formula & space group & theory & result \\
\hline
chromium gallium aluminum carbide Cr$_4$GaAlC$_2$ & P$\bar{6}$m2 & r²SCAN & unit cell volume 90.40 Å³; number of formula units Z 1 \\
Zn$_2$(NO$_3$)Cl$_3$ & C2 & r2SCAN+rVV10 & cell volume 343.6 Å³; number of formula units Z 2 \\
Ti-Co-Al compound TiCoAl$_2$ & Fm$\bar{3}$m & GGA-PBE & unit cell volume 222.7 Å³; number of atoms in the cell 16; volume per atom 13.92 Å³ \\
niobium titanium silicide NbTiSi$_2$ & Cmmm & GGA-PBE & unit-cell volume (8 atoms) 122.8 Å³ \\
LiTi$_6$Nb$_{12}$C$_{15}$S$_6$ & P$\bar{3}$1m & r²SCAN & unit cell volume 508.4 Å³; number of atoms in the cell 40 \\
NaGaGeS$_4$ & I$\bar{4}$ & HSE & volume of the conventional unit cell (Z = 2) 342.1 Å³; volume per atom 24.44 Å³ \\
cesium iron oxide Cs$_{13}$Fe$_2$O$_5$ & P222$_1$ & r²SCAN & cell volume (40 atoms) 2375 Å³ \\
technetium aluminum germanide TcAlGe & C2/c & r²SCAN & volume of the conventional unit cell 170.2 Å³; number of formula units Z 4 \\